Q: What does r²SCAN give for VMo5Al2 in P-4m2?
A: The interband ε2 (3 eV) is 24 and the interband ε2 (5 eV) is 12.